{"compound": "trigonal Ca3Au14Bi", "space_group": "#156", "method": "r²SCAN", "formation energy per atom [eV atom⁻¹]": -0.4}
{"compound": "CeOF", "space_group": "P4/nmm", "method": "GGA-PBEsol", "formation energy per atom [eV atom⁻¹]": -3.6}